DFT results

| Crystal | Symmetry | Case | Functional | Result |
|---|---|---|---|---|
| InCaCsCl6 | P312 | - | r²SCAN+rVV10 | energy above hull 41 meV/atom; cohesive energy 3.62 eV/atom; density 2.69 g/cm³ |
| CuK4RbO2Se | P4/mmm | - | r²SCAN+rVV10 | mean electron mass 1.20 electron masses |
| Nd6OsTe2 | P-62m | - | r2SCAN meta-GGA | bulk modulus 57 GPa |
| GaMo2C MAX phase | P6_3/mmc | niobium substituting for molybdenum, 1 in 16 | rMS-RPBEl | density of states within about 0.4 eV of the Fermi level 0.568 states/eV per atom |
| AlInNa2Te4 | I-4 | - | r²SCAN+rVV10 shifted to the HSE06 gap | refractive index at 589 nm (across c) 2.68; refractive index at 589 nm (along c) 2.62 |
| TiCrLi2O4 | Pnma | - | r²SCAN+U | effective density of valence states at 300 K 2.5e+20 per cm³; distance to the next valence band of its spin 0.00 eV; distance to the valence top of the other spin 1.57 eV |
| Rb2SBr6 | Fm-3m | - | r²SCAN+rVV10 | shear modulus 10.0 GPa; Young's modulus 25.3 GPa; Poisson ratio 0.27; density 4.11 g/cm³; hydrostatic bulk modulus 18.3 GPa; universal anisotropy index 0.62 |
| Bi5Se8 | F-43m | - | r²SCAN+rVV10 | unscreened plasma energy of free electrons 0.93 eV; lowest plasmon 7.86 eV; sunlight absorbed by an opaque piece 66 %; daylight through a 10 nm film 44 %; mean interband ε2 from 800 to 2500 nm 4.7 |